Formula; Space group; System; Theory; Remark; Result
orthorhombic Cr2VSi6 (001); C222, orthorhombic; -; r2SCAN; -; γ_surf 2.04 J/m2
Y2IrAuGa4; Amm2; -; r2SCAN; -; "reflectivity at 450 nm 47 %; reflectivity at 550 nm 52 %; reflectivity at 633 nm 53 %; reflectivity at 650 nm 52 %"
monoclinic Sc5RbTe8; C2/m, monoclinic; -; r2SCAN+rVV10; -; "elastic constant C11 59.9 GPa; elastic constant C12 18.9 GPa; elastic constant C13 23.3 GPa; elastic constant C22 73.2 GPa; elastic constant C23 19.5 GPa; elastic constant C33 58.2 GPa"
GaP; -; Cd atom occupying a Ga lattice site neighboring a Si atom occupying a Ga lattice site; HSE06; -; binding energy (energy cost of separating the pair) for Cd_Ga (q = -1) + Si_Ga (q = +1) ⇌ (Cd_Ga-Si_Ga) (q = 0) 0.39 eV
monoclinic GaSrLiN2; C2/m, monoclinic; calculated at 600 K; r2SCAN; -; "ω at 50% κ_ph accumulation 51 cm⁻¹; ω at 90% κ_ph accumulation 166 cm⁻¹"
rhombohedral Zn3Hg2STe4; R3m, rhombohedral; -; PET-OMAD-S+D3(BJ) (machine-learned potential); -; lowest ω_opt(Γ) (< 0 if imaginary) 16.26 cm⁻¹
tetragonal CrRbSe2; I-4m2, tetragonal; -; WC; -; "N(E) within ~0.2 eV of E_F 0.479 states/eV per atom; average Fermi velocity 3.093 10⁵ m/s; spin polarisation near the Fermi level 100 %; largest atomic spin magnetic moment 3.227 Bohr magnetons"
cubic IrRuNb6; Pm-3, cubic; -; r2SCAN; metallic, and in good metals electrons carry most of the heat; "bulk-to-shear modulus ratio 2.25; longitudinal wave velocity 5.91 km/s; S-wave velocity V_S 3.12 km/s; Debye-averaged speed of sound 3.49 km/s; Debye temperature θ_D 404 K; minimum lattice contribution to the thermal conductivity 1.0 W/m-K"
monoclinic Re2BrCl7; P2/c, monoclinic; -; HSE06; -; calculated smallest valence-to-conduction band separation at the same k-point 2.38 eV
rhombohedral Zr5C4N; R-3m, rhombohedral; -; r2SCAN; -; "superconducting transition temperature for μ* = 0.10 1.1 K; superconducting transition temperature for μ* = 0.16 0.00 K"
monoclinic CuPt2Ca2; C2/c, monoclinic; -; r2SCAN; -; "Cu NQCC (absolute value) 23.1 MHz; Cu NQR frequency ν_NQR (highest line) 12.0 MHz"
ZrAtBr2; Ama2; -; r2SCAN+rVV10; -; net magnetic moment μ 0.00 Bohr magnetons per atom